Computed values

r2SCAN meta-GGA predicts that VWCr₁₄ (space group Cmmm, No. 65) has a calculated bandgap energy of 0.00 eV.